Calculations on the Y-Ga-Bi compound Y10Ga3Bi3 (P-62m, #189) with r2SCAN meta-GGA yield a net spin magnetic moment including spin–orbit interaction of 1.14 μB per formula unit.
Calculations on barium chromium selenide (BaCrSe2) (P4/nmm, #129) with r2SCAN+rVV10 yield an absolute value of eQV_zz/h at the chromium nucleus of 11.6 MHz and a highest-frequency Cr NQR line of 5.82 MHz.
Calculations on Ba3Nb2VO9 (P-3m1) with HSE06 hybrid DFT yield a theoretical energy band gap of 1.41 eV.
With r2SCAN meta-GGA, we obtain for strontium copper zinc germanide (Sr2Cu3ZnGe4) (P-4m2, #115) a number of 4p electrons per germanium atom in filled states of 3.5 and an occupied Ge 4p band centre relative to E_F of -2.74 eV.
Calculations on PbAt2 (R-3m, #166) with r2SCAN+rVV10 shifted to the HSE06 gap yield an ordinary refractive index at 589 nm of 3.06 and an index of refraction along c at a wavelength of 589 nm of 3.11.
With r2SCAN+rVV10, we obtain for C11H17ClO2 (P-1, #2) an energy above the convex hull of 142 meV atom⁻¹, a cohesive energy (E_coh) of 4.49 eV/atom and a crystallographic density D_x of 1.39 g/cm³.
Calculations on potassium chromium hafnium selenide (K2CrHf2Se6) (C2/m, #12) with r2SCAN+rVV10 shifted to the HSE06 gap yield a direct absorption onset at α = 10 μm⁻¹ of 1.52 eV and an ideal solar cell efficiency η (thickness L = 0.5 μm, direct absorption) of 28.3 %.
Calculations on iron cobalt silicide (FeCoSi2) (P21, #4) with r2SCAN meta-GGA yield a volume of 10.7 Å³/atom.
Calculations on a vacancy on the Ti sublattice (V_Ti) in half-Heusler PtTiGe (Δμ at the growth limit of lowest defect ΔH_f) with r2SCAN with HSE06 band edges yield a formation energy with the Fermi level at midgap of 2.07 eV.
With HSE06 hybrid DFT, we obtain for indium tin bromide (In2Sn3Br8) (C2/m, #12) a theoretical smallest direct band-gap energy E_g,dir of 2.17 eV, a theoretical SOC-corrected band gap of 2.12 eV and a theoretical smallest same-k valence-to-conduction gap with SOC of 2.12 eV.
With r2SCAN meta-GGA, we obtain for the Rh-Pt-In compound Rh2PtIn (I4/mmm, #139) a mean Bader basin volume V_Bader of Rh of 15.5 Å^3, a mean Bader basin volume V_Bader of Pt of 17.6 Å^3 and a mean Bader basin volume V_Bader of In of 13.4 Å^3.
Calculations on ordered CdTe0.25Se0.75 (P-43m, #215) with r2SCAN+rVV10 yield a G-modulus of 14.0 GPa, a Young's modulus E of 38.6 GPa, a ν of 0.37, a crystallographic density D_x of 5.66 g/cm³, a bulk modulus under hydrostatic loading of 50.8 GPa and an A^U of 1.2.
With r2SCAN meta-GGA, we obtain for yttrium cobalt palladium germanide (YCoPdGe2) (I-4m2, #119) a mean Bader basin volume V_Bader of Y of 15.7 Å^3, a mean Bader basin volume V_Bader of Co of 14.2 Å^3, a mean Bader basin volume V_Bader of Pd of 19.1 Å^3 and a mean Bader basin volume V_Bader of Ge of 18.5 Å^3.
Calculations on zirconium niobium carbide (Zr2NbC2) (C2/c, #15) (in the unit cell of Ta2NbC2) with TM yield a mean density of states in a window of roughly ±0.2 eV centred on E_F of 0.481 states/eV per atom.
Calculations on InSbS2 (R-3m, #166) with r2SCAN+rVV10 yield a formation energy per atom of -0.45 eV/atom.
With r2SCAN meta-GGA, we obtain for the Pd-In compound Pd2In3 (P-3m1, #164) (at a temperature of 300 K) a frequency at which the normalised accumulated lattice thermal conductivity reaches 50% of 44 cm^-1 and a frequency at which the normalised accumulated lattice thermal conductivity reaches 90% of 110 cm^-1.